DFT results

Calculations on Hf<sub>4</sub>CN<sub>3</sub> in Pm-3m with PBEsol yield a conventional cell volume of 92.28 Å³, a number of atoms in the cell of 8 and a volume per atom of 11.53 Å³.

Calculations on Zn<sub>3</sub>Eu in Fm-3m with PBEsol yield a cell volume V of 290.6 Å³, a number of formula units Z of 4 and a volume per atom of 18.16 Å³.